Ti3MoC4 (I4/mmm) was studied in DFT-PBE, where its total magnetic moment equals 0.00 μB per formula unit.